## La2CuFeO5 [P-6m2]
r2SCAN+U results
magnetic moment per atom: 0.0 μ_B/atom

## Zn₃Ga₂O₆ [R3m, rhombohedral]
DFT (PBEsol) results
formation enthalpy: -1.6 eV/atom

## CdSiAsP [Cc]
r2SCAN meta-GGA results
elastic modulus c46: -0.4 GPa

## Sc₄Pd₃Au₂ [C2/m, monoclinic]
r2SCAN meta-GGA results
reflectance (λ = 450 nm): 36 %
reflectance (λ = 550 nm): 38 %
reflectance (λ = 633 nm): 47 %
reflectance (λ = 650 nm): 49 %

## Au₂AgAl [Imm2, orthorhombic]
r2SCAN meta-GGA results
avg. Bader vol. (Au): 21.1 Å3
avg. Bader vol. (Ag): 16.5 Å3
avg. Bader vol. (Al): 8.1 Å3

## SbB₃O₆ [C2, monoclinic]
r2SCAN meta-GGA results
elastic modulus c46: -4.0 GPa

## Sr₃TiMoO₇ [Imm2, orthorhombic]
r2SCAN+U results
bulk modulus under hydrostatic loading: 154 GPa

## KTi2Mo7S18 [P-6m2]
r2SCAN meta-GGA results
formation enthalpy: -1.1 eV/atom